{"compound": "SrPb4SeS4", "space_group": "Imm2", "method": "BEEF-vdW", "cell volume [Å³]": 570.6, "number of formula units Z": 2}
{"compound": "Cs2CdFe(CN)6", "space_group": "Fm-3m", "method": "r2SCAN+rVV10", "cell volume (Z = 4) [Å³]": 1213}
{"compound": "potassium palladium fluoride (K3PdF5)", "space_group": "Pnma", "method": "r2SCAN+rVV10", "cell volume [Å³]": 639.7, "number of atoms in the cell": 36, "volume per atom [Å³]": 17.77}
{"compound": "Ga2VO4(PO4)", "space_group": "C2", "method": "r2SCAN+U", "cell volume [Å³]": 365.8, "number of formula units Z": 2}
{"compound": "ordered HgS0.4Te0.6", "space_group": "I-4m2", "method": "r2SCAN meta-GGA", "cell volume [Å³]": 629.2, "number of atoms in the cell": 20}
{"compound": "TiAg intermetallic", "space_group": "P4/nmm", "method": "rev-vdW-DF2", "cell volume [Å³]": 67.84, "number of atoms in the cell": 4}
{"compound": "zirconium tungsten silicide (ZrW3Si2)", "space_group": "Fmm2", "method": "MACE-MPA-0 (machine-learned potential)", "cell volume (Z = 4) [Å³]": 367.6}
{"compound": "AuCuSn2 intermetallic", "space_group": "Pnnm", "method": "PET-MAD-S 1.6 (machine-learned potential)", "cell volume [Å³]": 166.9, "number of atoms in the cell": 8, "volume per atom [Å³]": 20.86}
{"compound": "TiRh2Cd intermetallic", "space_group": "P4/mmm", "method": "r2SCAN meta-GGA", "cell volume (4 atoms) [Å³]": 61.80, "volume per atom [Å³]": 15.45}
{"compound": "CsRb4I2Cl3", "space_group": "Immm", "method": "r2SCAN+D3(BJ)-ATM", "cell volume (20 atoms) [Å³]": 847.2}
{"compound": "cesium tantalum tungsten nitride (CsTaWN4)", "space_group": "R-3m", "method": "r2SCAN+rVV10", "cell volume (hexagonal axes, Z = 6) [Å³]": 912.2}
{"compound": "tantalum niobium selenide (Ta3NbSe8)", "space_group": "R3m", "method": "r2SCAN+D3(BJ)", "cell volume (hexagonal axes) [Å³]": 796.4, "number of formula units Z": 3}